LaNbO6Sr2 in P21/c | r2SCAN | ratio of bulk modulus to shear modulus: 2.29 | longitudinal sound velocity v_L: 6.14 km/s | shear sound velocity: 3.23 km/s | average acoustic velocity: 3.61 km/s | Debye temperature T_D: 435 K | minimum phonon thermal conductivity: 1.1 W/mK